{"compound": "In2SbAs", "space_group": "P-4m2, #115", "method": "PET-MAD-S 1.6 (machine-learned potential)", "unit cell volume [Å³]": 126.2, "number of formula units Z": 1}
{"compound": "apatite-type Pb5(AsO4)3Cl", "method": "r2SCAN+rVV10", "cell volume V [Å³]": 666.1, "number of atoms in the cell": 42, "volume per atom [Å³]": 15.86}
{"compound": "In3Al4P4As3", "space_group": "R3m, #160", "method": "r²SCAN", "cell volume V (hexagonal axes, Z = 3) [Å³]": 994.4}
{"compound": "SiSn", "space_group": "Fm-3m", "method": "GFN1-xTB (tight binding)", "unit-cell volume [Å³]": 157.1, "number of atoms in the cell": 8, "volume per atom [Å³]": 19.64}
{"compound": "SbAsOSe2", "space_group": "P21/c", "method": "r2SCAN+D4", "unit cell volume [Å³]": 447.4, "number of formula units Z": 4}
{"compound": "Sn2Mg2S3Se", "space_group": "Pmm2, #25", "method": "AM05", "cell volume [Å³]": 229.7, "number of formula units Z": 1, "volume per atom [Å³]": 28.72}
{"compound": "beta-tin nitride", "method": "LDA", "unit cell volume [Å³]": 222.2, "number of atoms in the cell": 14, "volume per atom [Å³]": 15.87}
{"compound": "Li2GeWO6", "space_group": "Pnn2, #34", "method": "r²SCAN", "cell volume [Å³]": 201.6, "number of formula units Z": 2, "volume per atom [Å³]": 10.08}
{"compound": "BaGa3Te4", "space_group": "R-3m", "method": "r2SCAN+rVV10", "unit cell volume (hexagonal axes) [Å³]": 1751, "number of formula units Z": 6}
{"compound": "OsO4 (osmium tetroxide)", "space_group": "C2/c, #15", "method": "HSEsol", "volume of the unit cell (20 atoms) [Å³]": 353.0}
{"compound": "Ti3SBr7", "space_group": "P3m1, #156", "method": "r2SCAN+rVV10", "unit-cell volume [Å³]": 278.2, "number of atoms in the cell": 11}
{"compound": "Cd2Zn3O5", "space_group": "I-4m2, #119", "method": "PBEsol", "cell volume [Å³]": 266.7, "number of formula units Z": 2}
{"compound": "In4Sb", "space_group": "P-3m1, #164", "method": "PBEsol", "cell volume V [Å³]": 128.3, "number of atoms in the cell": 5}
{"compound": "MoZr4N5", "space_group": "Immm, #71", "method": "SevenNet-0 (machine-learned potential)", "conventional cell volume (Z = 2) [Å³]": 237.7}
{"compound": "Cd3S2Se", "space_group": "Imm2", "method": "PBEsol", "unit cell volume [Å³]": 310.8, "number of formula units Z": 2, "volume per atom [Å³]": 25.90}
{"compound": "ScHfRuPt", "space_group": "F-43m", "method": "HSE06", "unit cell volume [Å³]": 275.4, "number of formula units Z": 4}